Calculated properties

Crystal  Space group  Functional  Result
LaZnNO  P4/nmm  SevenNet-0+D3(BJ) (machine-learned potential)  volume of the unit cell 115.1 Å³; number of formula units Z 2; volume per atom 14.38 Å³
Ti₂V₂AlC₂N  P6₃/mmc, No. 194  r2SCAN  cell volume (Z = 2) 173.3 Å³
Sn₂GeC  I2₁2₁2₁, No. 24  PBEsol  cell volume V 335.2 Å³; number of atoms in the cell 16
SrCaSi  Pnma, No. 62  PET-OMat-S (machine-learned potential)  unit cell volume (12 atoms) 364.8 Å³
CaFeCmHfO₆  F-43m, No. 216  r²SCAN+U  conventional cell volume (40 atoms) 505.2 Å³; volume per atom 12.63 Å³
Mo₂SiO₈  C222₁, No. 20  r²SCAN+rVV10  conventional cell volume (44 atoms) 704.4 Å³
FeCo₄Al₃  P4/mmm, No. 123  PBEsol  conventional cell volume (8 atoms) 89.84 Å³
In₂B₄As₃Sb₃  P3m1, No. 156  PET-OMAD-S (machine-learned potential)  volume of the conventional unit cell 242.1 Å³; number of formula units Z 1
ScAu₄Al  F-43m, No. 216  LDA  unit cell volume (24 atoms) 432.4 Å³
MgCu₂O₃  Pmmn, No. 59  HSE06  unit cell volume (Z = 2) 120.8 Å³
Ru₃Ga  I4/mmm, No. 139  r2SCAN  unit cell volume (Z = 2) 109.6 Å³
Sc₁₅Ru₂₀In₄Ga  I4/m, No. 87  r2SCAN  volume of the conventional unit cell (80 atoms) 1291 Å³
PtPdNi₂  C2/m, No. 12  PBEsol  cell volume 102.8 Å³; number of formula units Z 2
TiO(SO₄)·H₂O  P-1, No. 2  r2SCAN  volume of the conventional unit cell 241.0 Å³; number of atoms in the cell 20
NaLi₂P  Fm-3m, No. 225  MS2  cell volume V 237.6 Å³; number of formula units Z 4
Hf₃Pd₄Ge₂As₂  Immm, No. 71  r2SCAN  cell volume V 373.8 Å³; number of formula units Z 2; volume per atom 16.99 Å³